Calculated properties

Within r²SCAN, potassium scandium tungstate in P2/c is found to have a unit cell volume (24 atoms) of 318.7 Å³.
Mg2TiS4 in Cmmm was studied in r²SCAN, where its conventional cell volume equals 271.2 Å³ and its number of formula units Z equals 2.
Within PBEsol, tin antimonide in Pmna is found to have a volume of the unit cell of 220.9 Å³ and a number of formula units Z of 4.
ScBr2 in Fm-3m was studied in rev-vdW-DF2, where its cell volume V equals 308.0 Å³ and its number of atoms in the cell equals 12.
CaTi2Pb2 in P4/nmm was studied in PBEsol, where its conventional cell volume (Z = 2) equals 251.7 Å³.
HfPt5 in P2/m was studied in MACE-MPA-0 (machine-learned potential), where its volume of the conventional unit cell equals 97.04 Å³ and its number of atoms in the cell equals 6.
BeZnSeTe in R3m was studied in PBEsol, where its volume of the unit cell (hexagonal axes, 12 atoms) equals 266.6 Å³.
Within HISS, In2AuCa3 in P4/mmm is found to have a cell volume of 163.6 Å³ and a number of atoms in the cell of 6.
CrY3O6 in Cmc2_1 was studied in PBE+U, where its volume of the unit cell (Z = 4) equals 533.6 Å³.
AgMnO3 in P-1 was studied in r2SCAN+U, where its volume of the unit cell (Z = 2) equals 112.3 Å³ and its volume per atom equals 11.23 Å³.
AlCu2Ta in P4/mmm was studied in SG4, where its volume of the unit cell equals 55.78 Å³, its number of atoms in the cell equals 4 and its volume per atom equals 13.94 Å³.
L21 SnHfRu2 was studied in PBEsol, where its conventional cell volume equals 258.4 Å³ and its number of atoms in the cell equals 16.